First-principles data

| Compound | Functional | Mean linear expansion coefficient α at 300 K [ppm/°C] | Gruneisen gamma at 300 K | Molar heat capacity at constant pressure and 300 K [J/(mol K)] | S_298.15 [J/(mol K)] | lab value |
|---|---|---|---|---|---|---|
| B1 cesium bromide (CsBr) | PET-OMAD-S (machine-learned potential) | 39.60 | 1.610 | 52.38 | 117.90 | CsBr (Pm-3m): Grüneisen parameter = 2 (283 K), heat capacity = 52.9 J/(mol K) (298 K), standard entropy = 113.05 J/(mol K) (298 K); CsBr (cubic, Pm-3m): linear thermal expansion coefficient = 48 10⁻⁶/K (single crystal) |